SnBi2Sb2 in P3m1, start: PBEsol | G0W0@PBEsol | electron lifetime at 2 eV (G0W0 on PBEsol) 10.0 fs | electron inelastic mean free path at 2 eV (G0W0 on top of PBEsol) 10.5 nm | PBEsol+G0W0 quasiparticle lifetime of holes 2 eV below the Fermi level 10.1 fs | PBEsol+G₀W₀ inelastic mean free path (IMFP) of 2 eV holes 7.6 nm | electron inelastic mean free path at 5 eV (G0W0 on top of PBEsol) 1.7 nm